Calculated properties

Q: What does DFT-PBEsol give for antiferrodistortive SrTiO3?
A: The unit cell volume is 236.1 Å³ and the number of atoms in the cell is 20.

Q: What does SevenNet-0 (machine-learned potential) give for CdCuW2O8 (space group P2, no. 3)?
A: The unit cell volume (Z = 1) is 151.0 Å³ and the volume per atom is 12.58 Å³.

Q: What does DFT-PBEsol give for Ca2Cr2O5 (space group Pbam, no. 55) (remark: not the ground state)?
A: The unit cell volume is 204.9 Å³ and the number of atoms in the cell is 18.

Q: What does DFT-r2SCAN give for RbMg4P2As (space group P4/mmm, no. 123)?
A: The unit cell volume is 200.7 Å³ and the number of atoms in the cell is 8.

Q: What does DFT-PBEsol give for ordered Hf0.5Zr0.5S2 (space group P21/m, no. 11)?
A: The unit cell volume is 233.8 Å³ and the number of atoms in the cell is 12.

Task: estimate the r2SCAN+rVV10 result for HfTeSe (space group P21/m).
Answer: unit cell volume 171.7 Å³ and number of atoms in the cell 6

Q: What does DFT-r2SCAN give for ZrIrSi (space group Pnma, no. 62)?
A: The unit cell volume (12 atoms) is 192.7 Å³.

Q: What does rev-vdW-DF2 give for Al4Se3S (space group Cm)?
A: The unit cell volume is 387.8 Å³ and the number of formula units Z is 2.